DFT results

[MACE-MPA-0 (machine-learned potential)] cubic P2 Sn1 (Pa-3, No. 205): unit cell volume = 257.3 Å³, number of atoms in the cell = 12
[r2SCAN+rVV10] trigonal Ac3 K2 Se6 Tl1 (P-3m1, No. 164): unit cell volume = 406.8 Å³, number of formula units Z = 1